[r²SCAN] ZnAu2Pd9 (#123): absorptive part ε_2 of the interband dielectric function averaged from 800 to 2500 nm = 38